At the r2SCAN meta-GGA level, Al₄Zn₃Ba₂Ge (space group P-4m2) shows an ε1 at 633 nm of -2.3 and an imaginary relative permittivity (2nk) at 633 nm of 23.
According to DFT-LDA, BiCa₂Sb (space group R3m) (remark: doubtful: it includes the strain energy of another functional's geometry) has a heat of formation of -0.81 eV atom⁻¹.
At the r2SCAN+U level, MnNi₂SbO₆ (space group P1) shows a K/μ of 2.17, a speed of sound (longitudinal) of 7.02 km/s, a transverse acoustic velocity of 3.75 km/s, an average sound speed v_avg of 4.19 km/s, a characteristic Debye temperature Θ of 570 K and an amorphous limit of the lattice thermal conductivity of 1.7 W/(m·K).
At the HSE06 hybrid DFT level, zirconium incorporated on the aluminum site (Zr_Al) in melt-quenched amorphous LaAlO (atomic ratio La:Al:O = 20:20:60) (remark: this method failed its lab check; a learned potential made the glass) shows a site-to-site spread (1σ) of the (+1/0) transition level above the valence band maximum of 0.30 eV and a site-to-site spread (1σ) of the (0/-1) transition level above the valence band maximum of 0.15 eV.
According to r2SCAN meta-GGA, PtRbO₂ (space group Cmcm) has an effective mass of electrons of 16.00 m0.
According to HSE06 hybrid DFT, Li2Ga2GeS6 (space group Fdd2) has a calculated minimum vertical gap between the valence and conduction bands of 3.79 eV and a calculated band gap with SOC of 3.74 eV. Experimentally, it has a band gap of 3.72 eV (orthorhombic, 80 K) and a band gap of 3.65 eV.
At the r2SCAN meta-GGA level, Ni8SiAs2 (space group C2/m) shows a mean Bader charge on nickel atoms of -0.01 e, a mean Bader charge on silicon atoms of 0.59 e and a mean Bader charge on arsenic atoms of -0.24 e.
According to PET-MAD-S 1.6 (machine-learned potential), GaAl₃N₃P (space group Cm) has a Voigt–Reuss–Hill shear modulus of 88.34 GPa, a modulus of elasticity (Hill average) of 223.3 GPa, a maximum phonon frequency at Γ (simulation cell) of 678.7 cm⁻¹, an enthalpy of mixing ΔH_mix from the Cm end members Ga₄N₃P and Al₄N₃P of 4.863 meV/atom, an isotropic Poisson ratio (VRH) of 0.264 and an empirically predicted hardness HV of 13.34 GPa.
At the r2SCAN+rVV10 level, AmKSe₄ (space group P4/nbm) (temp. 300 K) (remark: metallic, and in good metals electrons carry most of the heat; the lattice part leaves out scattering by electrons, so may be too high) shows a κph ∥ a of 2.4 W/(m·K), a κL,b of 2.4 W/(m·K) and a lattice thermal conductivity along [001] of 0.88 W/(m·K).
According to SevenNet-l3i5 (machine-learned potential), B2 TiRu (space group Pm-3m) (remark: without LO-TO splitting) has a highest phonon wavenumber at q = 0 (without LO–TO splitting) of 153 cm⁻¹.
According to r2SCAN meta-GGA, IrFe₄Cr (space group F-43m) has a density of states at the Fermi level of 0.48 per eV per atom.
According to r2SCAN meta-GGA, Ni₂Li₂N (space group P4/mmm) has a cell volume per atom of 10.6 Å^3/atom.
According to r2SCAN meta-GGA, MnAu3 (space group I4/mmm) has a manganese electric field gradient (Vzz) of 0.33 ×10²¹ V/m², a size of the Mn NMR quadrupolar coupling CQ of 2.61 MHz and a Mn NQR frequency ν_NQR (highest line) of 0.773 MHz.
At the rVV10 level, P substituting for S (site 3 of 4) in Hf3NbS8 (space group P-3m1) (1 in 24) shows a density of electronic states g(E) within roughly 0.4 eV on either side of the Fermi level of 0.338 states/eV per atom.
At the r2SCAN meta-GGA level, InB₅O₁₀H₂ (space group C2) (temp. 600 K) shows an a-axis lattice thermal conductivity of a single 100 nm grain of 5.8 W/(m·K), a b-axis κph within one 100 nm crystallite of 5.8 W/(m·K) and a phonon thermal conductivity in the c direction inside one 100 nm grain of 4.5 W/(m·K).
According to DFT-LDA, NaCl-type tin monophosphide (remark: without LO-TO splitting) has a highest phonon wavenumber at q = 0 (without LO–TO splitting) of 138 cm⁻¹.
At the r2SCAN meta-GGA level, Ba6IrAg3 (space group P21/c) shows a DOS at the Fermi level (SOC included) of 0.61 per eV per atom.
According to r2SCAN meta-GGA, Y2ZrIn3 (space group P4/mmm) has an yttrium electric field gradient (Vzz) of -0.08 ×10²¹ V/m², an EFG asymmetry parameter η at the Y site of 0.00, a zirconium electric field gradient (Vzz) of 4.61 ×10²¹ V/m², an EFG asymmetry parameter η at the Zr site of 0.00, a size of the Zr NMR quadrupolar coupling CQ of 19.6 MHz and a Zr NQR frequency ν_NQR (highest line) of 5.88 MHz.
At the GGA-PBEsol level, SrCr2As2 (space group I4/mmm) shows a current-weighted average electron MFP ⟨ℓ⟩ at room temperature of 4.7 nm and an absolute value of the transport spin polarization of 0.0 %.
At the r2SCAN+U level, Sn₂MnSbO₈ (space group Cmmm) shows a heat of formation of -1.88 eV atom⁻¹.
At the r2SCAN meta-GGA level, Al₄GaPt₃Sr₂ (space group P-4m2) shows an ε1 at 633 nm of -14 and an imaginary relative permittivity (2nk) at 633 nm of 22.
According to r2SCAN meta-GGA, Ga₃Os (space group P4₂/mnm) (at 3 GPa) has a lattice parameter along the a axis of 6.447 Å, a c of 6.721 Å, a mass per unit volume of 9.497 g/cm³, an average nearest-neighbour interatomic distance of 2.438 Å, a smallest first-neighbour distance of osmium of 2.420 Å and a maximum distance from Os to its first-shell neighbors of 2.929 Å.
According to r2SCAN+rVV10, an excess electron self-trapped as a small polaron in spinel MgEr₂Se₄ (remark: no self-trapped carrier was found) has a self-trapping energy EST of 0.00 eV.
According to r2SCAN meta-GGA, ZnPd₄Ca₂Sb₃ (space group P-4m2) has a position of the reflectivity dip of 420 nm and a dip reflectivity R_dip of 30 %.
At the r2SCAN meta-GGA level, CuPdRhSc (space group Pmmm) shows an electron occupation of the 3d subshell per scandium atom of 1.8, a mean energy of the filled scandium 3d states measured from the Fermi level of -2.57 eV, an electron occupation of the 4d subshell per rhodium atom of 8.5, a mean energy of the filled rhodium 4d states measured from the Fermi level of -2.04 eV, an electron occupation of the 4d subshell per palladium atom of 9.3 and a mean energy of the filled palladium 4d states measured from the Fermi level of -3.17 eV.
At the r2SCAN+U+rVV10 level, CoBe₂Br₆ (space group C2/c) shows a cell volume per atom of 26.2 Å^3/atom.
At the PET-OMat-S+D3(BJ) (machine-learned potential) level, Sn₂TeS₆ (space group P-31m) shows a cell volume per atom of 23.2 Å^3/atom.
At the r2SCAN meta-GGA level, AlPt₈La₃ (space group R3m) shows a bare intraband plasma frequency ħω_p of 2.96 eV, a minimum principal-axis bare plasma energy ħω_p,min of 2.80 eV, a position of the lowest plasmon resonance of 12.03 eV, a percentage of solar radiation absorbed by an opaque slab of 45 %, a T_lum (film thickness 10 nm) of 20 % and a width of the hyperbolic region of 0.00 eV.
At the r2SCAN meta-GGA level, SnGa₂Ni₂ (space group P-3m1) shows a second-order elastic constant C11 of 181 GPa, a second-order elastic constant C12 of 93.8 GPa, a second-order elastic constant C13 of 79.1 GPa, a second-order elastic constant C33 of 258 GPa, a second-order elastic constant C44 of 52.7 GPa and a second-order elastic constant C14 of 6.5 GPa.
According to r2SCAN meta-GGA, ZnAuNi (space group P2₁/m) has a mean Ni Bader volume of 11.3 Å3, a mean Au Bader volume of 18.9 Å3 and a mean Zn Bader volume of 11.3 Å3.
At the r2SCAN+rVV10 shifted to the HSE06 gap level, In₃Tl₂KCl₆ (space group C2/m) shows an optical absorption edge at 1 μm⁻¹ (direct transitions only) of 2.86 eV, a calculated excess of the optical onset over the energy gap of 0.03 eV, an optical absorption edge at 10 μm⁻¹ (direct transitions only) of 3.48 eV, an optical absorption coefficient for vertical transitions at a wavelength of 589 nm of 0.00 per μm and a photovoltaic efficiency limit of a 0.5 μm film from direct optical transitions of 6.1 %.
At the r2SCAN+rVV10 level, melt-quenched amorphous Ge–Te–Se (49 at.% Ge, 32 at.% Te and 19 at.% Se) (remark: a learned potential made the glass) shows a constant-volume specific heat (harmonic approximation, 500 K) of 0.269 kJ/(kg K) and a constant-volume specific heat (harmonic approximation, 600 K) of 0.270 kJ/(kg K).